r2SCAN meta-GGA gives Zr₅Ru (C2/m, no. 12) a reflectance at 450 nm of 55 %, a reflectance at 550 nm of 55 %, a reflectance at 633 nm of 56 % and a reflectance at 650 nm of 56 %.

r2SCAN+D3(BJ) gives a Te_Br center in Tl₂O₂ClBr (Pmm2, no. 25) (1 out of 4) a substitution energy E_sub of 1.9 eV.